Simulation summary

| formula | space group | case | theory | result |
|---|---|---|---|---|
| NaInSi2O6 pyroxene(001) surface | - | film thickness 5.1 Å | vdW-DF2 | surface electron affinity (EA) 5.09 eV |
| CsRbHgTe | F-43m | - | TASK | calculated E_g 3.25 eV |
| CdGe2I6 | C2/m | - | HISS | calculated E_g 3.05 eV |
| CaPb3Br8 | R-3m | - | r2SCAN+rVV10 | m_h* (ab plane) 1.2 m_e; m_h* (∥ c) 1.8 m_e |